DFT results

FeCoPtNi [Pmm2, #25] was studied in PET-OMat-S (machine-learned potential), where its unit cell volume (Z = 1) equals 49.58 Å³.
monoclinic ZrO2 was studied in HSE06, where its cell volume V equals 140.7 Å³ and its number of formula units Z equals 4.
Within MACE-MPA-0 (machine-learned potential), RbLaIn2Br6 [R3, #146] is found to have a unit-cell volume (hexagonal axes, 30 atoms) of 1320 Å³.
RaCa4Te5 [C2/m] was studied in r²SCAN+rVV10, where its conventional cell volume (20 atoms) equals 696.8 Å³.
Within r²SCAN+rVV10, Zr2SnO2Se4 [P-3m1, #164] is found to have a volume of the unit cell (9 atoms) of 188.5 Å³.
Within r2SCAN, Ba2AgGe2Si [Fmmm, #69] is found to have a unit cell volume (48 atoms) of 1325 Å³.
GeTa2Te4 [P2/m, #10] was studied in r²SCAN+rVV10, where its volume of the conventional unit cell equals 183.6 Å³ and its number of formula units Z equals 1.
Within HSE06, EuMg5 [P6/mmm] is found to have a conventional cell volume (6 atoms) of 166.0 Å³.
TaW2ZrS8 [Pmm2, #25] was studied in r²SCAN+D3(BJ), where its unit-cell volume (12 atoms) equals 232.1 Å³.
Within r²SCAN+U, NaFe2O4 [P-1, #2] is found to have a unit cell volume (7 atoms) of 83.65 Å³ and a volume per atom of 11.95 Å³.
Within PBE, Ge3Si2C [I-4m2, #119] is found to have a conventional cell volume (Z = 2) of 223.4 Å³.
Within r2SCAN, CsReN2S [Pbcm, #57] is found to have a unit cell volume of 566.0 Å³ and a number of formula units Z of 4.
LiPdAl2 [Fm-3m, #225] was studied in MACE-MPA-0 (machine-learned potential), where its unit cell volume equals 226.6 Å³ and its number of formula units Z equals 4.
M'-LuTaO4 [P2/c, #13] was studied in LDA, where its conventional cell volume equals 136.2 Å³ and its number of formula units Z equals 2.
CoCu [Pm-3m, #221] was studied in MACE-MPA-0 (machine-learned potential), where its unit cell volume (2 atoms) equals 23.30 Å³.
Within SevenNet-l3i5+D3(BJ) (machine-learned potential), GeSnO4 [Cmmm, #65] is found to have a volume of the unit cell (12 atoms) of 131.7 Å³ and a volume per atom of 10.97 Å³.
AlSiCN [P3m1, #156] was studied in vdW-DF-cx, where its unit cell volume (Z = 1) equals 42.52 Å³.
Within HSE06, Hf2Nb2In [I4/mmm, #139] is found to have a volume of the unit cell (10 atoms) of 203.3 Å³.
V6SnGe [Pm-3, #200] was studied in r2SCAN, where its unit cell volume (8 atoms) equals 113.3 Å³ and its volume per atom equals 14.16 Å³.
NbV2Al [Fm-3m] was studied in r2SCAN, where its unit cell volume equals 248.0 Å³ and its number of atoms in the cell equals 16.
NbWCN [Pmm2, #25] was studied in PET-OMat-S (machine-learned potential), where its volume of the unit cell (4 atoms) equals 43.43 Å³.
CdIn2SiN4 [I-42m, #121] was studied in HSE06, where its cell volume equals 216.7 Å³ and its number of atoms in the cell equals 16.
Ca2YS3 [P-3m1, #164] was studied in HSE06, where its unit cell volume (Z = 1) equals 132.8 Å³ and its volume per atom equals 22.13 Å³.
Within r2SCAN, Fe4Al9 [I4/mmm, #139] is found to have a cell volume (26 atoms) of 335.9 Å³.